Crystal, Space group, System, Theory, Remark, Result, measured
LaMnInS3, "P21/m, #11", -, r²SCAN+rVV10, -, average partial charge on lanthanum by Bader partitioning 1.90 e; average partial charge on manganese by Bader partitioning 1.17 e; average partial charge on indium by Bader partitioning 0.63 e; average partial charge on sulfur by Bader partitioning -1.23 e, -
Er2S3, P21/m, -, HSE06, 4f levels left out, calculated min. direct gap 1.96 eV, "Er2S3 (monoclinic, P21/m): band gap = 2.58 eV (single crystal)"
padmaite (BiPdSe), -, -, r²SCAN, -, real part of the dielectric function at 633 nm 2.8; imaginary part of the relative permittivity at 633 nm 20, -
AgInSeS, "Cc, #9", "Sn at the In position (SnIn), optimal growth conditions for forming the defect", r²SCAN+rVV10 with HSE06 band edges, further charges may be stable, "formation energy (charge +1, Fermi level at VBM) -0.33 eV; formation energy (charge -1, Fermi level at VBM) 2.41 eV", -